{"compound": "ZrPN3", "space_group": "C2/c", "system": "(110) surface, ending in N over Zr, from the bulk band edges", "method": "HSE06", "surface electron affinity [eV]": 3.27}
{"compound": "monoclinic PbS₃", "space_group": "P2₁/m", "system": "(0 0 1)-oriented surface, top layer Pb, then S, from the bulk band edges", "method": "r2SCAN+rVV10", "surface electron affinity [eV]": 4.01}
{"compound": "monoclinic DyP₅", "space_group": "P2₁/m", "system": "(1 0 1̄)-oriented surface, top layer 2 P, then DyP₂, from the bulk band edges", "method": "r2SCAN", "remark": "4f levels left out", "surface electron affinity [eV]": 5.32}
{"compound": "monoclinic Sn₂Te₅", "space_group": "C2/m", "system": "(1 0 0)-oriented surface, t_film = 11.7 Å", "method": "r2SCAN", "surface electron affinity [eV]": 3.85}